Computed values

The (10-13) surface of hexagonal Gd-Zn-Al compound GdZnAl (P63/mmc) was studied in r2SCAN, where its surface energy equals 1.24 J m⁻². Within r2SCAN, the (10-12) surface of UPdSb (P63/mmc) (ending in PdSb over 2 U) is found to have a surface energy of 0.91 J m⁻². Within r2SCAN, the (321) surface of cubic Nb-Ni-Al compound Nb6NiAl (Pm-3) is found to have a surface energy of 2.31 J m⁻². The (010) surface of orthorhombic ScPdP (scandium palladium phosphide) (Pnma) (film 7.6 angstroms in thickness) was studied in PET-MAD-S 1.6 (machine-learned potential), where its surface energy equals 1.83 J m⁻². The (001) surface of tetragonal Ir-Ni compound IrNi (I41/amd) (film 5.6 angstroms in thickness) was studied in PBEsol, where its surface energy equals 3.27 J m⁻². The (110) surface of tetragonal Y-Zn-Ga compound Y3Zn2Ga (P4/mmm) (film 9.9 angstroms in thickness) was studied in PET-OMAD-S (machine-learned potential), where its surface energy equals 1.03 J m⁻². Within r2SCAN, the (001) surface of tetragonal Sc-Cu-Al compound ScCuAl4 (I4/mmm) is found to have a surface energy of 1.57 J m⁻². The (31-3) surface of monoclinic Tl2Ta4O11 (thallium tantalum oxide) (C2/c) was studied in r2SCAN, where its surface energy equals 0.96 J m⁻².